Computed values

Bi4Cu4W7O29(SO3) [P1]
functional: r²SCAN
density ρ: 7.64 g/cm^3
decomposition energy (negative if stable): 71 meV per atom
E$_{coh}$ per atom: 5.41 eV per atom
density of states at the Fermi energy: 0.23 per eV per atom

Li$_3$PbBi$_3$ZnCl$_{16}$ [P$\bar{4}$, no. 81]
functional: r²SCAN
density ρ: 4.23 g/cm^3
decomposition energy (negative if stable): 20 meV per atom
E$_{coh}$ per atom: 2.93 eV per atom

ZnMoN$_2$ [P6$_3$mc, no. 186]
functional: r²SCAN
density ρ: 7.49 g/cm^3
decomposition energy (negative if stable): 8 meV per atom
E$_{coh}$ per atom: 4.60 eV per atom

Ca$_2$Lu$_2$O$_5$ [P4/mmm, no. 123]
functional: HSE06
density ρ: 6.149 g/cm^3
mean nearest-neighbour (NN) spacing: 2.246 angstrom
lattice parameter along the a axis: 4.181 angstrom
c-axis length: 7.881 angstrom
average distance from the Ca site to the atoms in its nearest-neighbour shell: 2.906 angstrom